First-principles data

| compound | symmetry | system | method | remark | result | measured |
|---|---|---|---|---|---|---|
| BaSr₂Pt₇B₂ | R-3m | - | r2SCAN | - | field gradient Vzz (Ba) 26.8 ×10²¹ V/m²; field gradient's asymmetry (Ba) 0.00; quadrupole coupling size (Ba) 153 MHz; highest NQR line (Ba) 76.4 MHz; field gradient Vzz (Sr) 0.00 ×10²¹ V/m² | - |
| CdSnSbAs | I2₁2₁2₁ | - | r²SCAN+rVV10 | - | interband ε2 (3 eV) 13; interband ε2 (5 eV) 9.9 | - |
| GaAl₆Sb₄As₃ | R3m | - | r2SCAN | - | hole mass (harmonic mean over directions) 0.227 m_e | - |
| MnZrSnO₆ | P4₂nm | - | r²SCAN+U | - | mean Bader basin volume (Mn) 6.8 Å³; mean Bader basin volume (Zr) 10.0 Å³; mean Bader basin volume (Sn) 9.9 Å³; mean Bader basin volume (O) 12.6 Å³ | - |
| YGaCO | R-3m | uniaxial strain ε = -1.5% along [1-100] | PBEsol | - | volume 13.3 Å³/atom | - |
| Ca₅Ga₃ | I4/mcm | - | r2SCAN | the magnetic order is undecided | largest atomic moment 0.07 μB; magnetisation 0.01 T; size of the spin polarisation at Fermi level 11 %; lead of parallel spins over the best other order 3 meV per magnetic atom | - |
| Fe2WO6 | Pbcn | - | r²SCAN+U | - | density 6.82 g/cm³; energy above competing phases 10 meV/atom | - |
| FeGaAlRhO6 | P3m1 | - | r²SCAN+U | - | energy of formation -2.02 eV/atom | - |
| Bi4Ti3O12 | Pc | - | GW (G0W0 from r²SCAN) | - | calculated least direct gap 4.15 eV; quasiparticle weight at valence top 0.75; quasiparticle weight at conduction bottom 0.80; calculated band gap with spin-orbit coupling 3.89 eV; calculated least direct gap with spin-orbit coupling 4.01 eV | Bi4Ti3O12 (phase not stated): band gap 3.1 eV |
| Y₄ScSb₅(100) slab | I4/m | 4.8 Å thin film | r2SCAN | - | surface electron affinity 3.92 eV | - |
| Ag₂ZnGeS₃Te | Cm | constrained to the Ag₂ZnSnS₃Te lattice | r2SCAN | - | mean distance to the nearest neighbour 2.410 Å; mean distance from the Ge site to its 4 nearest neighbours 2.366 Å | - |
| Ba₂ZnSn₃ | Pmm2 | - | r2SCAN | - | wavelength (dip in reflectance) 470 nm; reflectance (dip in reflectance) 39 % | - |
| YSiF₇ | P2₁ | - | HSE06 | - | calculated band gap 10.18 eV | - |
| Zr₂InN(001) slab | Cmcm | 9.2 Å thin film | PET-OMAD-S (machine-learned potential) | - | surface energy 1.33 J/m2 | - |
| Hf₃Pt₄ | R-3 | - | r2SCAN | - | nearest neighbours (Hf–Pt) 2.70 Å; nearest neighbours (Pt–Pt) 2.77 Å | - |
| WAlB | Cmcm | - | r2SCAN | - | field gradient Vzz (W) 6.96 ×10²¹ V/m²; field gradient's asymmetry (W) 0.61; field gradient Vzz (Al) -0.97 ×10²¹ V/m²; field gradient's asymmetry (Al) 0.63; quadrupole coupling size (Al) 3.43 MHz; highest NQR line (Al) 0.965 MHz | - |